Simulation summary

Crystal & Space group & Case & Theory & Remark & Result \\
\hline
CaSnN2 & I-42d & - & r2SCAN+SOC & - & hole-band spin splitting 0.00 meV; spin-orbit-induced spin splitting in the conduction band 0.00 meV \\
Br$_5$FeKTl & C2/c & - & r2SCAN+U+rVV10 & - & highest spin moment in any atom-centred sphere 3.87 Bohr magnetons \\
RbHg2AlTe4 & P3121 & (01-12) surface & DFT (r2SCAN) & - & surface energy σ 0.2 J m⁻² \\
Mg2CdZnSe4 & I-42m & at 300 K & r2SCAN+rVV10 & - & frequency at 50% cumulative lattice thermal conductivity 34 cm^-1; frequency at 90% cumulative lattice thermal conductivity 96 cm^-1 \\
Cu$_9$In$_{11}$Se$_{20}$ & I-4 & - & r2SCAN+rVV10 & - & mean Bader charge on copper atoms 0.42 e; mean Bader charge on indium atoms 1.05 e; mean Bader charge on selenium atoms -0.77 e \\
GdHO$_5$S(1 0 -2) surface & P2$_1$/c & O termination above O and H & DFT (r2SCAN) & - & outward relaxation of surface O atoms relative to the slab center -0.32 Å \\
Al$_4$FeRu$_3$ & I4/mmm & - & DFT (r2SCAN) & - & plasma frequency ω$_p$ 4.77 eV; √⟨v_F²⟩ 6.39 ×10⁵ m/s; ρ$_{0λ}$ product 14.2 ×10⁻¹⁶ Ω m²; minimum plasma frequency 4.73 eV; maximum plasma frequency 4.86 eV; ρλ along the most favorable axis 13.8 ×10⁻¹⁶ Ω m² \\
SeTe$_2$ & P6$_3$mc & conduction-band electrons & HSE06+SOC & - & Seebeck coefficient α for a doping density of 1e+18/cm³ at 600 K -232 μV K⁻¹; Seebeck coefficient α for a doping density of 1e+19/cm³ at 600 K -218 μV K⁻¹; Seebeck coefficient α for a doping density of 1e+20/cm³ at 600 K -130 μV K⁻¹; Seebeck coefficient α for a doping density of 1e+21/cm³ at 600 K -50 μV K⁻¹ \\
Ag$_3$Co$_3$PtRh & P-4m2 & - & DFT (PBEsol) & - & volume 14 Å³ per atom \\
HgSe$_2$Zn & Cmmm & - & r2SCAN+D3(BJ) & doubtful: it includes the strain energy of another functional's geometry & E$_{form}$ -0.5 eV per atom \\
CoNbRu(11-20) surface & P6$_3$/mmc & - & the study of adsorption in HSE06 (starting from r2SCAN's structures) & - & adsorption energy E$_{ads}$ of O at the HSE06 level -1.975 eV \\
LaCu2Sn2 & I4/mmm & - & DFT (r2SCAN) & - & mean imaginary dielectric constant ε₂ due to interband transitions at wavelengths of 800 to 2500 nm 22 \\